Computed values

Formula  Symmetry  Method  Remark  Magnetic moment [μB/formula unit]
Ir3Ga2S2  #166  r²SCAN+rVV10  -  0.00
PuTe  #225  HSE06  other calculations of this phase find no net moment  5.91